Calculated properties

* rhombohedral CoAuS2 (01-12) surface in #166, outermost layer S, subsurface CoAu, from the bulk band edges: DFT-r2SCAN valence band maximum below the vacuum level 5.64 eV
* monoclinic Al2Si2O7 (11-1) surface in #15: DFT-r2SCAN valence band maximum below the vacuum level 8.33 eV